DFT results

1. Ba1 Ni5 Si3 (space group Cmcm): HSE theoretical band-gap energy 0.00 eV
2. Ba2 Si3 Zn1 (space group Fmmm), substitutional Mg impurity at the Zn site, 1 in 4: r²SCAN N(E) within ~0.4 eV of E_F 0.405 states/eV per atom
3. Fe5 Ga2 Si1 (space group I4/mmm): r²SCAN elastic modulus c11 215 GPa, elastic modulus c12 148 GPa, elastic modulus c13 114 GPa, elastic modulus c33 214 GPa, elastic modulus c44 92.9 GPa, elastic modulus c66 133 GPa
4. H1 S2 Y1 (space group P2₁/m): HSE theoretical band-gap energy 3.05 eV
5. KCeTeBr2 (space group Cmcm): r2SCAN+rVV10 electron effective mass along [001] 0.36 m0, electron effective mass along a 0.37 m0
6. Cd1 Pt1 Rh2 (space group Cmmm), on the lattice of PtRh2Zn: r2SCAN+SOC N(E) within ~0.2 eV of E_F 0.833 states/eV per atom, average Fermi velocity 4.423 10⁵ m/s
7. Ba2 F6 O1 Ti1 (space group Cc): r²SCAN elastic modulus c44 32.9 GPa, elastic modulus c55 30.8 GPa, elastic modulus c66 31.2 GPa, elastic modulus c15 -12.1 GPa, elastic modulus c25 3.2 GPa, elastic modulus c35 -7.7 GPa
8. gold(111)/cesium hexachloroplatinate (111) interface, lattice match 2: r2SCAN+rVV10 (remark: this method failed a lab check: work of separation) work of separation 0.410 J/m²
9. P63/mmc CrSb(0001) on P212121 BaSiO3(001): r2SCAN+rVV10 shortest interatomic distance across the interface 2.07 Å, interfacial dipole shift 2.42 eV
10. F8 Ge1 Na2 Rb1 (space group P2/m): r²SCAN splitting between the top valence band and the next same-spin band 0.00 eV
11. Ca1 Ni1 Sn2 (space group Cmcm): r²SCAN calcium electric field gradient (V_zz) -1.38 ×10²¹ V/m², calcium electric field gradient (EFG) asymmetry parameter 0.84, Ca quadrupolar coupling constant C_Q (absolute value) 1.36 MHz, frequency of the uppermost Ca NQR line 0.269 MHz, nickel electric field gradient (V_zz) 2.18 ×10²¹ V/m², nickel electric field gradient (EFG) asymmetry parameter 0.10
12. Rh2 Sb1 Si1 (space group P2₁/m): r²SCAN lightness (L*) 77, CIE a* -1, b* coordinate in CIELAB colour space 2, metric chroma C*_ab 2
13. Co7 Ga3 (space group C2/m): MACE-MPA-0 (machine-learned potential) VRH shear modulus G 66.16 GPa, VRH Young's modulus 177.9 GPa, Voigt-Reuss-Hill Poisson ratio ν_VRH 0.344, longitudinal sound velocity v_l (polycrystalline) 5.618 km s⁻¹, aggregate shear-wave velocity V_S 2.736 km s⁻¹, Debye temperature derived from elastic moduli 403.4 K
14. Ag2SbSe2S (space group Cmc21): r2SCAN+rVV10 ρλ along the worst axis 33.7 ×10⁻¹⁶ Ω m²
15. C4 Co1 Sc3 (space group Immm): r²SCAN Sc 3d orbital occupancy per atom 1.8, mean energy of the filled scandium 3d states measured from the Fermi level -2.99 eV, Co 3d orbital occupancy per atom 7.7, mean energy of the filled cobalt 3d states measured from the Fermi level -2.04 eV, C 2p orbital occupancy per atom 3.3, mean energy of the filled carbon 2p states measured from the Fermi level -4.39 eV
16. Ag1 Hf5 Sn3 (space group P6₃/mcm): r²SCAN small-sphere absorption in water over the 400–700 nm range 15 μm²/μm³, small-sphere absorption in water over the 700–1350 nm range 5.6 μm²/μm³
17. Ru1 Ta1 Ti4 (space group C2/m), (110) facet, 11.6 Å film: r2SCAN+SOC theoretical band-gap energy 0.00 eV
18. Mo1 P1 (space group P6̄m2): the RPA on a reaction (on r2SCAN's orbitals) mean discharge potential against lithium with a lower cut-off of 0.05 V from the random-phase approximation (RPA) 0.63 V
19. Co4 Nb1 Pt1 (space group F4̄3m): r²SCAN nearest-neighbour spacing d(Co–Co) 2.36 Å, d_NN(Co–Pt) 2.78 Å, d_NN(Nb–Co) 2.78 Å
20. Cu1 Mo1 Zr6 (space group Pmmm): MACE-MPA-0 (machine-learned potential) lowest Γ-point phonon frequency excluding acoustic modes (imaginary reported as negative) 67.35 cm-1
21. Br6 Li2 Pd1 (space group P3̄1m): HSE theoretical single-layer band gap 2.21 eV
22. Ag1 Al4 Au4 Sr2 Zn1 (space group C2/m): PET-MAD-S 1.6 (machine-learned potential) (remark: without LO-TO splitting) highest phonon wavenumber at q = 0 (without LO–TO splitting) 295 cm-1
23. Eu1 O8 Rb3 V2 (space group P3̄m1): r²SCAN basal-plane hole effective mass 7.3 m0
24. B1 Br1 O3 Sr2 (space group P3̄m1): HSE theoretical minimum direct band gap 4.72 eV, theoretical band gap with SOC 4.72 eV